Calculated properties

r2SCAN predicts that the Y-Cu-In compound Y4CuIn3 (P4/mmm, no. 123) has a net moment of 0.00 μB per formula unit.